DFT results

When MnFePtNi9 [P4mm] (-1% biaxial strain in the (110) plane) is calculated with DFT (PBE), the cell length a is 3.588 angstrom, the cell length c is 10.67 angstrom, the crystal density is 10.09 g/cc, the mean NN distance is 2.495 angstrom, the shortest bond length from Fe to its first coordination sphere is 2.477 angstrom and the longest Fe–X distance (X = first-shell neighbor) is 2.559 angstrom.